Simulation summary

According to r2SCAN, CaAgAu2 (Pmmn) has an interband ε2 (0.5 eV) of 29, an interband ε2 (0.75 eV) of 36, an interband ε2 (1 eV) of 49, an interband ε2 (1.25 eV) of 38, an interband ε2 (1.5 eV) of 27 and an interband ε2 (2 eV) of 9.9.
According to r2SCAN, MgPd12Bi3 (P4/mmm) has an interband ε2 (0.5 eV) of 50, an interband ε2 (0.75 eV) of 58, an interband ε2 (1 eV) of 45, an interband ε2 (1.25 eV) of 39, an interband ε2 (1.5 eV) of 36 and an interband ε2 (2 eV) of 38.
At the r2SCAN level, Y2Au3Ga6 (P-62m) shows an interband ε2 (3 eV) of 18 and an interband ε2 (5 eV) of 6.5.
At the r2SCAN level, CaYAg3 (Cmcm) shows an interband ε2 (0.5 eV) of 76, an interband ε2 (0.75 eV) of 54, an interband ε2 (1 eV) of 35, an interband ε2 (1.25 eV) of 23, an interband ε2 (1.5 eV) of 16 and an interband ε2 (2 eV) of 7.9.
According to r2SCAN, Nb5As3 (Pnma) has an interband ε2 (0.5 eV) of 107, an interband ε2 (0.75 eV) of 63, an interband ε2 (1 eV) of 42, an interband ε2 (1.25 eV) of 34, an interband ε2 (1.5 eV) of 29 and an interband ε2 (2 eV) of 22.
At the r2SCAN level, Nb2IrSi2 (C2/m) shows an interband ε2 (3 eV) of 18 and an interband ε2 (5 eV) of 10.
According to r2SCAN, Mg4Pt15Zn (P4/mmm) has an interband ε2 (3 eV) of 12 and an interband ε2 (5 eV) of 5.2.
According to r2SCAN, Rh3ZnAl2 (P4/mmm) has an interband ε2 (0.5 eV) of 31, an interband ε2 (0.75 eV) of 21, an interband ε2 (1 eV) of 18, an interband ε2 (1.25 eV) of 18, an interband ε2 (1.5 eV) of 18 and an interband ε2 (2 eV) of 17.
At the r2SCAN level, MgIn3Ga (P-1) shows an interband ε2 (3 eV) of 6.9 and an interband ε2 (5 eV) of 1.3.
According to r2SCAN, Ca4ScGa5 (P4/mmm) has an interband ε2 (0.5 eV) of 64, an interband ε2 (0.75 eV) of 39, an interband ε2 (1 eV) of 20, an interband ε2 (1.25 eV) of 19, an interband ε2 (1.5 eV) of 20 and an interband ε2 (2 eV) of 16.
According to r2SCAN, Pd6SiSb2 (P-62m) has an interband ε2 (3 eV) of 12 and an interband ε2 (5 eV) of 6.7.
According to r2SCAN, Pd7AuGe2 (I4/mmm) has an interband ε2 (0.5 eV) of 50, an interband ε2 (0.75 eV) of 47, an interband ε2 (1 eV) of 36, an interband ε2 (1.25 eV) of 31, an interband ε2 (1.5 eV) of 22 and an interband ε2 (2 eV) of 14.
According to r2SCAN, Hf9InAl2 (P4/mmm) has an interband ε2 (0.5 eV) of 60, an interband ε2 (0.75 eV) of 56, an interband ε2 (1 eV) of 53, an interband ε2 (1.25 eV) of 44, an interband ε2 (1.5 eV) of 31 and an interband ε2 (2 eV) of 29.
According to r2SCAN, Hf5Ru6Ga (Immm) has an interband ε2 (0.5 eV) of 21, an interband ε2 (0.75 eV) of 14, an interband ε2 (1 eV) of 15, an interband ε2 (1.25 eV) of 22, an interband ε2 (1.5 eV) of 26 and an interband ε2 (2 eV) of 22.
At the r2SCAN level, AgZnGa (I4mm) shows an interband ε2 (3 eV) of 15 and an interband ε2 (5 eV) of 2.5.
At the r2SCAN level, CoNi2 (Cmcm) shows an interband ε2 (0.5 eV) of 64, an interband ε2 (0.75 eV) of 47, an interband ε2 (1 eV) of 41, an interband ε2 (1.25 eV) of 31, an interband ε2 (1.5 eV) of 26 and an interband ε2 (2 eV) of 23.